DFT results

compound & symmetry & functional & surface energy [J m⁻²] \\
\hline
(-111) AuIr17La27 surface & P1 & r2SCAN & 0.77 \\
(110) Zr2MgO5 surface & Cmcm & r2SCAN & 0.94 \\